Calculations on ordered K₁.₅Li₀.₅BeH₄ (P3̄m1) with r²SCAN yield an E_form of -0.4 eV/atom.
Calculations on Ba2HgTeO6 (C2/m) with r²SCAN yield a magnetization M of 0.0 μB per atom.